formula, system, theory, remark, result
AlN, "W migration by the interstitial mechanism, wurtzite, charge +2, unpaired electrons: 2", RPA+ on HSE06's orbitals, this method missed its lab check, migration barrier (within the (0 0 1) plane) 2.13 eV
4H-silicon carbide, "diffusion of the As_Si-V_Si complex, q=-2, unpaired electrons: 1", HSE, -, migration barrier (within the (0 0 1) plane) 3.00 eV; top of the highest hop in which the guest moves 2.56 eV
anatase titanium dioxide, "interstitial palladium (Pd_i) diffusion, q=+2", r²SCAN, -, migration barrier (in all three dimensions) 1.36 eV
BN, "Fe migration by the interstitial mechanism, hexagonal, charge 0, unpaired electrons: 2", RPA+ on r²SCAN's orbitals, this method missed its lab check, migration barrier (within the (0 0 1) plane) 0.67 eV
zinc-blende ZnTe, "interstitial palladium (Pd_i) diffusion, q=0", HSE, -, migration barrier (in all three dimensions) 0.20 eV
zinc-blende ZnSe, "diffusion of the Na_Zn-V_Zn complex, q=-3", HSE, "The guest and the vacancy have formal charges of one sign, so they may repel, and be kept together only by the definition; In r2SCAN a form with the empty site further from the guest, or the host further rearranged, lies up to 0.2 eV below the lowest compact form; The r2SCAN search in 128 sites also met a path whose top is at only about 1.0 eV", migration barrier (in all three dimensions) 1.18 eV
β-gallium oxide, "diffusion of the Ge_Ga-V_Ga complex, q=-2", RPA+ on r²SCAN's orbitals, this method missed its lab check, migration barrier (along [0 1 0]) 2.90 eV
Al2O3, "C migration by the interstitial mechanism, θ-phase, charge -2", r²SCAN, this method missed its lab check, migration barrier (along [0 1 0]) 1.29 eV